DFT results

[r2SCAN+rVV10] Lu₆N₃S₂O in #12: cell volume V = 359.5 Å³, number of atoms in the cell = 24
[r2SCAN+rVV10] InAlS3 in P61: volume of the unit cell (Z = 6) = 695.7 Å³